First-principles data

1. Sc4AgNi2Cd [#166]: HISS unit cell volume (hexagonal axes) 441.6 Å³, number of atoms in the cell 24
2. Ta2WGeC [#63]: PBE unit cell volume 291.0 Å³, number of formula units Z 4, volume per atom 14.55 Å³
3. InBY4Sb6 [#8]: HISS cell volume V (24 atoms) 790.8 Å³
4. RbTiO(AsO4) (rubidium titanyl arsenate) [#33]: r2SCAN+D3 unit cell volume 945.3 Å³, number of formula units Z 8
5. Al2Ga2P3As [#156]: LDA unit cell volume 163.7 Å³, number of atoms in the cell 8
6. La11Fe4Ge6 [#12]: r2SCAN unit-cell volume (42 atoms) 1136 Å³, volume per atom 27.05 Å³
7. Gd2CoSn6 [#65]: r2SCAN unit cell volume 440.5 Å³, number of formula units Z 2
8. CdHgSeTe [#156]: SevenNet-l3i5 (machine-learned potential) unit cell volume 134.5 Å³, number of atoms in the cell 4, volume per atom 33.63 Å³
9. CaSe2 [#140]: SOGGA11 unit cell volume 291.6 Å³, number of atoms in the cell 12, volume per atom 24.30 Å³
10. AlAs (aluminum arsenide) [#205]: GFN1-xTB (tight binding) unit cell volume (16 atoms) 310.0 Å³
11. SrTiO3 (strontium titanium oxide) [#11]: PET-OMat-S (machine-learned potential) volume of the conventional unit cell 168.4 Å³, number of atoms in the cell 10
12. ScNiAs [#216]: HSE06 unit-cell volume 193.9 Å³, number of formula units Z 4
13. Ir3PdSb4 [#194]: r2SCAN unit cell volume (16 atoms) 317.0 Å³, volume per atom 19.81 Å³
14. Cu2InGaO4 [#12]: r2SCAN+D3(BJ)-ATM unit-cell volume 194.9 Å³, number of formula units Z 2, volume per atom 12.18 Å³
15. Ba4HfN4 [#2]: r2SCAN unit cell volume (18 atoms) 402.8 Å³
16. CoSb2O3Br2 [#2]: r2SCAN+rVV10 unit cell volume (Z = 2) 322.7 Å³
17. Ca2Sb [#139]: PBEsol cell volume (12 atoms) 367.4 Å³, volume per atom 30.62 Å³
18. InGa5Al2O12 [P1]: MACE-MPA-0 (machine-learned potential) unit cell volume 206.6 Å³, number of formula units Z 1, volume per atom 10.33 Å³
19. Tl2ZnBr3Cl [#11]: r2SCAN+rVV10 volume of the unit cell (Z = 2) 432.7 Å³
20. SrGe (strontium monogermanide) [#63]: r2SCAN volume of the conventional unit cell (16 atoms) 461.8 Å³, volume per atom 28.86 Å³
21. CsBaI3 [#62]: r2SCAN+rVV10 unit cell volume 964.4 Å³, number of atoms in the cell 20
22. ZrWN [#129]: r2SCAN volume of the conventional unit cell (Z = 2) 86.81 Å³
23. Mg4Pt3 [#166]: r2SCAN+SOC volume of the unit cell (hexagonal axes) 363.7 Å³, number of atoms in the cell 21
24. Pt3Mg [#221]: EAM (force field) cell volume V 62.42 Å³, number of formula units Z 1, volume per atom 15.61 Å³